Computed values

1. CoB (Pnma), (100) surface, 10.2 Å film: LDA (remark: doubtful: it includes the strain energy of another functional's geometry) surface energy 3.72 J/m2
2. B1 rubidium bromide, pressurized to 1.5 GPa: PBE shear modulus (Hill average) 7.44 GPa, Young's modulus (Hill average) 19.73 GPa, elastic constant C11 44.84 GPa, elastic constant C12 6.02 GPa, elastic constant C44 3.40 GPa [experiment: RbBr (Fm-3m) at ambient pressure: Young's modulus = 17 GPa (polycrystal, 298 K), C12 = 4.82 GPa (single crystal, 260 K); RbBr (NaCl structure, Fm-3m) at ambient pressure: shear modulus = 6.46 GPa (polycrystal, 298 K, Voigt-Reuss-Hill average of single-crystal constants, from single-crystal elastic constants), C11 = 31.57 GPa (single crystal, 298 K, adiabatic, ultrasonic); RbBr (NaCl type, Fm-3m) at ambient pressure: C44 = 3.8 GPa (single crystal, 298 K)]
3. triclinic Co₂Cs₃F₉ (#1): r²SCAN+U volume 18.7 Å³/atom
4. antiperovskite PbCa₃O (#221): r²SCAN density 5.04 g/cm³, cohesive energy 4.15 eV/atom
5. rock-salt calcium selenide (#225): r²SCAN+rVV10 density 3.84 g/cm³, energy above competing phases -394 meV/atom, cohesive energy 4.79 eV/atom [experiment: density = 3.82 g/cm³, cohesive energy = 191 kcal/mol (298 K)]
6. LaZn2Al (Cmcm): PBE magnetic moment 0.00 μB/atom
7. tetragonal NiRb₂H₄ (#139): r²SCAN volume 19.8 Å³/atom
8. brucite MgH2O2 (P-3m1): r²SCAN calculated smallest direct gap 5.318 eV
9. hexagonal cadmium sulfide, under biaxial strain of +1% in the (0001) plane: PBEsol (remark: doubtful) static dielectric constant 9.8 [experiment: unstrained CdS (P63mc): static permittivity = 8.9 (300 K)]
10. enargite Cu₃AsS₄: HSE06 with spin-orbit coupling excess of the least direct gap over the band gap by HSE06 with spin-orbit coupling 0.00 eV, narrowing of HSE06's band gap by spin-orbit coupling 0.00 eV
11. AgTe (Fm-3m), (111) surface: r²SCAN surface energy 0.40 J/m2
12. hexagonal Be₃K₂As₃ (#189): r²SCAN+rVV10 magnetic moment 0.00 μB/atom